{"compound": "Li2Sr3(O2)4", "space_group": "C2/m", "method": "hybrid DFT (HSE06)", "heat of formation [eV/atom]": -1.73}
{"compound": "La4AgPdNi6As8", "space_group": "I-42m", "method": "MACE-MPA-0 (machine-learned potential)", "heat of formation [eV/atom]": -0.83}
{"compound": "Rb2CuHgCl6", "space_group": "I4/mmm", "method": "r2SCAN+rVV10", "in-plane (ab) hole effective mass [mₑ]": 1.3, "hole effective mass along c [mₑ]": 1.7}
{"compound": "Mg2Ni7Al12", "space_group": "P-6", "method": "DFT (r2SCAN)", "calculated band gap [eV]": 0.00}